Simulation summary

| Formula | Space group | Theory | Specific heat at constant volume at 298 K [J/(g K)] |
|---|---|---|---|
| MgBeTe₂ | Pmn2₁ | r²SCAN+rVV10 | 0.308 |
| Hf(AsO₄)F | C2/m | r²SCAN | 0.382 |